r2SCAN meta-GGA predicts that Pb2Bi4Sb2Te11 in R-3m has a cell volume V (hexagonal axes) of 2024 Å³, a number of formula units Z of 3 and a volume per atom of 35.51 Å³.
DFT (PBEsol) gives TiBiRu2O6 in R3 a unit cell volume (hexagonal axes) of 345.9 Å³ and a number of formula units Z of 3.